First-principles data

monoclinic CuAg2FrSe2 in #12; DFT (r2SCAN); polycrystalline shear wave velocity: 1.155 km/s; θD from the mean sound velocity: 118.9 K
tetragonal ordered Hf0.5Ti0.5Au5Zn4 in #139; MACE-MPA-0 (machine-learned potential); polycrystalline shear wave velocity: 1.317 km/s; θD from the mean sound velocity: 173.9 K